| formula | space group | theory | remark | result |
|---|---|---|---|---|
| IrNi4 | I4/m | optPBE-vdW | - | total spin moment per formula unit 0.97 μB |
| CaNaO10SiTi2V | C2 | r²SCAN | - | magnetic moment per formula unit 0.00 μB |
| CaCoCrSe6V | P2/c | r²SCAN | - | total magnetic moment per formula unit 0.00 μB |
| L21 GeMnRu2 | - | AM05 | in its own antiferromagnetic order | total magnetic moment 0.00 μB per formula unit |